{"compound": "AgInS2(110) (I-42d)/Rb2Se(110) (Fm-3m) heterojunction", "method": "r²SCAN+rVV10 with HSE06 band edges", "valence-band edge of AgInS2 above that of Rb2Se [eV]": 0.0598, "conduction-band edge of AgInS2 above that of Rb2Se [eV]": -1.12}
{"compound": "Fm-3m CaF2(110) on Pm-3m K3AuO(110)", "method": "r²SCAN+rVV10 with HSE06 band edges", "valence-band edge of CaF2 above that of K3AuO [eV]": -4.48, "conduction-band edge of CaF2 above that of K3AuO [eV]": 3.60}
{"compound": "Au2O3(110) (Fdd2)/BaSrTi2O6(110) (I4mm) [perovskite (100)] heterojunction", "method": "r²SCAN+rVV10 with HSE06 band edges", "valence-band edge of Au2O3 above that of BaSrTi2O6 [eV]": 0.988, "conduction-band edge of Au2O3 above that of BaSrTi2O6 [eV]": 0.183}
{"compound": "ZnGa2Se4(100) (I-4)/Ba3P2O8(01-15) (R-3m) heterojunction", "method": "r²SCAN+rVV10 with HSE06 band edges", "valence-band edge of ZnGa2Se4 above that of Ba3P2O8 [eV]": 0.297, "conduction-band edge of ZnGa2Se4 above that of Ba3P2O8 [eV]": -4.33}
{"compound": "CsPbF3(100) (Pm-3m)/Si(100) (Fd-3m) heterojunction, lattice match 2", "method": "r²SCAN+rVV10 with HSE06 band edges", "valence-band edge of CsPbF3 above that of Si [eV]": -1.02, "conduction-band edge of CsPbF3 above that of Si [eV]": 0.624}
{"compound": "PbSe(100) (Fm-3m)/MgO(100) (Fm-3m) heterojunction", "method": "r²SCAN+rVV10 with HSE06 band edges", "valence-band edge of PbSe above that of MgO [eV]": 1.88, "conduction-band edge of PbSe above that of MgO [eV]": -4.50}
{"compound": "KF(100) (Fm-3m)/Ba2OTe(001) (P4/nmm) heterojunction", "method": "r²SCAN+rVV10 with HSE06 band edges", "valence-band edge of KF above that of Ba2OTe [eV]": -4.29, "conduction-band edge of KF above that of Ba2OTe [eV]": 1.70}
{"compound": "GaSe(0001) (P-6m2)/Al2O3(0001) (R-3c) heterojunction", "method": "r²SCAN+rVV10 with HSE06 band edges", "valence-band edge of GaSe above that of Al2O3 [eV]": 1.78, "conduction-band edge of GaSe above that of Al2O3 [eV]": -4.64}